DFT results

cubic BaO3Sn, at a pressure of 5 GPa
functional: r2SCAN+D3(BJ)
remark: doubtful
orientationally averaged effective hole mass (harmonic average): 1.001 m₀

Zn2GaAl3O8 (Cm), -1% uniaxial strain along [001]
functional: vdW-DF-C09
remark: doubtful
orientationally averaged effective hole mass (harmonic average): 1.503 m₀

ordered Ga0.5In1.5O3 (Cm)
functional: LDA
remark: doubtful
orientationally averaged effective hole mass (harmonic average): 1.411 m₀

Cd2HgS3 (P3m1), under biaxial strain of +2% in the (0001) plane, other dimensions fixed
functional: PBEsol
orientationally averaged effective hole mass (harmonic average): 0.124 m₀
strain energy per atom: 7.877 meV/atom
average in-plane stress (tensile positive): 2.601 GPa

zincblende SZn (F-43m)
functional: PW91
orientationally averaged effective hole mass (harmonic average): 0.369 m₀
lab value: hole mass = 0.59 m_e (zincblende, 300 K)

zincblende BeSe, -2.25% (001) biaxial strain
functional: PBEsol
orientationally averaged effective hole mass (harmonic average): 0.345 m₀
G_Hill: 56.09 GPa
Hill Young's modulus EH: 139.2 GPa
strain energy per atom: 8.894 meV/atom
average in-plane stress (tensile positive): -3.478 GPa

AuCs (Pm-3m), uniaxial strain ε = -1.2% along [001]
functional: r2SCAN
orientationally averaged effective hole mass (harmonic average): 0.180 m₀

Al5InGa2Sb2As6 (Pm), +2% uniaxial strain along [010], other dimensions held
functional: PBE
orientationally averaged effective hole mass (harmonic average): 0.305 m₀

ordered W0.75Mo0.25O2 (P-6m2)
functional: PBEsol
remark: doubtful: the gap is so narrow that the bands may be inverted
orientationally averaged effective hole mass (harmonic average): 0.464 m₀

Hf2S6Zr (C2/m)
functional: optB88-vdW
orientationally averaged effective hole mass (harmonic average): 0.660 m₀

fluorite CdF2 (Fm-3m), lattice parameters set to CaF2 values
functional: GLLB-SC
orientationally averaged effective hole mass (harmonic average): 3.346 m₀

Y2TaNbO8 (C2), -2.25% biaxial strain in the (100) plane
functional: PBEsol
remark: doubtful
orientationally averaged effective hole mass (harmonic average): 2.056 m₀

ordered Hg0.5Zn0.5S (P3m1), at a pressure of 2 GPa
functional: LDA
orientationally averaged effective hole mass (harmonic average): 0.166 m₀

Al2LuO9Y3 (P31m)
functional: PBE
orientationally averaged effective hole mass (harmonic average): 1.587 m₀

KNaH2Te2 (Pm)
functional: GLLB-SC
orientationally averaged effective hole mass (harmonic average): 0.833 m₀

InN6Sc5 (C2/m)
functional: PBE
orientationally averaged effective hole mass (harmonic average): 0.550 m₀